Crystal  Space group  Theory  Result
Ca2MgZn3Ga4  P-4m2  r²SCAN  cell volume 195.9 Å³; number of formula units Z 1; volume per atom 19.59 Å³
La4TeSe3At4  Cm  SCAN+rVV10  cell volume V 958.2 Å³; number of formula units Z 2